Simulation summary

tetragonal Ni-W compound NiW8 in I4/mmm, tetragonal
functional: EAM (force field)
lowest optical phonon frequency at Γ (imaginary shown as negative): 107.2 1/cm

high-pressure orthorhombic FeP4
functional: DFT-r2SCAN
lowest optical phonon frequency at Γ (imaginary shown as negative): 175.9 1/cm

SrIn4Bi2 in C2/m
functional: PET-OMAD-S (machine-learned potential)
lowest optical phonon frequency at Γ (imaginary shown as negative): 28.96 1/cm

SrFe2SiP in I4mm
functional: DFT-r2SCAN
lowest optical phonon frequency at Γ (imaginary shown as negative): 142.0 1/cm

BeZn3Te4 in R3m, +4.5% shear strain between [1-100] and [0001]
functional: DFT-r2SCAN
lowest optical phonon frequency at Γ (imaginary shown as negative): 36.00 1/cm
mean electronic dielectric constant ε∞: 7.592
long-wavelength refractive index n∞ averaged over polarisation directions: 2.755

orthorhombic Y3GaSe2 (yttrium gallium selenide) in Immm, orthorhombic, biaxially strained by +2% in the (001) plane, cell otherwise fixed
functional: DFT-PBEsol
lowest optical phonon frequency at Γ (imaginary shown as negative): 86.11 1/cm

orthorhombic Y-Hf-Zr compound YHfZr2 in Cmmm, orthorhombic
functional: DFT-PBEsol
lowest optical phonon frequency at Γ (imaginary shown as negative): 22.87 1/cm

KBrF2 in P63/mmc
functional: DFT (LDA)
lowest optical phonon frequency at Γ (imaginary shown as negative): -27.45 1/cm
mean electronic dielectric constant ε∞: 2.362
long-wavelength refractive index n∞ averaged over polarisation directions: 1.537
signed birefringence (nε − nω): 0.212

Ge7Si in P-4m2, +2% uniaxial strain along [100]
functional: Tersoff (force field)
lowest optical phonon frequency at Γ (imaginary shown as negative): 98.71 1/cm

trigonal TiSnPtSe6 (titanium tin platinum selenide) in P312, trigonal, at p = 1.5 GPa
functional: rVV10
lowest optical phonon frequency at Γ (imaginary shown as negative): -54.87 1/cm

Cu2Sb-type MnAlGe in P4/nmm, tetragonal, -2% equibiaxial strain in (110)
functional: DFT-r2SCAN
lowest optical phonon frequency at Γ (imaginary shown as negative): 125.4 1/cm

hexagonal VNbC2 (vanadium niobium carbide) in P-6m2, hexagonal
functional: DFT-PBEsol
lowest optical phonon frequency at Γ (imaginary shown as negative): 282.9 1/cm
basal-plane resistivity due to electron-phonon scattering at 300 K: 41.46 μΩ·cm
c-axis ρe-ph at 300 K: 13.61 μΩ·cm
electron-phonon coupling strength λ: 1.147
mean free path of electrons at 300 K: 4.090 nm